DFT results

Cadmium replacing aluminum (Cd_Al) in ordered In0.5Al0.5N [Pmc2_1, No. 26] was studied in r2SCAN, against HSE06's band edges, where its defect's acceptor level, above the valence-band top equals 0.85 eV and its defect's deepest level, from the nearer band edge equals 0.85 eV.
Mercury replacing aluminum (Hg_Al) in ordered Ga0.25Al0.75Sb [P-43m, No. 215] was studied in r2SCAN+rVV10, against HSE06's band edges, where its defect's acceptor level, above the valence-band top equals 0.14 eV and its defect's deepest level, from the nearer band edge equals 0.14 eV.
Al on Ge's site in Sn7GeO16 [Immm] was studied in r2SCAN, against HSE06's band edges, where its defect's acceptor level, above the valence-band top equals 0.91 eV and its defect's deepest level, from the nearer band edge equals 0.91 eV.
Arsenic replacing selenium (As_Se) in ordered Mg0.5Cd0.5Te0.25Se0.75 [C2, No. 5] was studied in r2SCAN+rVV10, against HSE06's band edges, where its defect's acceptor level, above the valence-band top equals 1.15 eV, its defect's deepest level, from the nearer band edge equals 1.15 eV, its peak of the defect's emission equals 0.86 eV and its defect's classical barrier to capture equals 0.49 eV.
Within r2SCAN, against HSE06's band edges, the oxygen interstitial (O_i) in Cu2CdSnSeS3 [Cm, No. 8] is found to have a defect's acceptor level, above the valence-band top of 0.64 eV and a defect's deepest level, from the nearer band edge of 0.33 eV.